Computed values

r2SCAN gives ZrPdH3 [Cmcm, orthorhombic] a formation energy from the elements of -0.46 eV per atom.